Calculated properties

B2 YIr [Pm-3m] was studied in MS2, where its conventional cell volume (2 atoms) equals 39.34 Å³ and its volume per atom equals 19.67 Å³.
Within r2SCAN, Ni2Cd3Ge [Fd-3m] is found to have a conventional cell volume (96 atoms) of 1506 Å³ and a volume per atom of 15.69 Å³.
Th2Au2Sn [Cmmm] was studied in r2SCAN, where its conventional cell volume equals 249.4 Å³ and its number of atoms in the cell equals 10.
Within CHGNet 0.3.0 (machine-learned potential), ordered Ge0.25Si0.75 [P3m1] is found to have a conventional cell volume of 84.80 Å³ and a number of atoms in the cell of 4.
ZnAlBSe4 [I-4] was studied in LDA+U, where its conventional cell volume equals 290.3 Å³ and its number of atoms in the cell equals 14.
Li4TeO5 [P-1] was studied in r2SCAN, where its conventional cell volume equals 181.6 Å³ and its number of formula units Z equals 2.
Within PBEsol, ferroelectric LiTaO3 [R3c] is found to have a conventional cell volume (hexagonal axes, 30 atoms) of 315.8 Å³.
Tl3Mg2SnCl9 [P-3m1] was studied in r2SCAN+rVV10, where its conventional cell volume equals 404.4 Å³, its number of atoms in the cell equals 15 and its volume per atom equals 26.96 Å³.
Within r2SCAN, Ag3Ga [Imm2] is found to have a conventional cell volume (Z = 2) of 135.4 Å³.
SnO2 [P6422] was studied in rigid-ion Morse (force field), where its conventional cell volume (9 atoms) equals 216.3 Å³.
MoFe3Co [Cm] was studied in r2SCAN (remark: doubtful), where its conventional cell volume equals 123.4 Å³ and its number of formula units Z equals 2.
Within HSE06, LiAgAl2TeSe3 [Cm] is found to have a conventional cell volume of 404.2 Å³ and a number of atoms in the cell of 16.